Simulation summary

Compound & Symmetry & Method & Energy of the highest-frequency phonon mode [meV] \\
\hline
ScZr3Sn2C2 & P3m1 & DFT-r2SCAN & 70 \\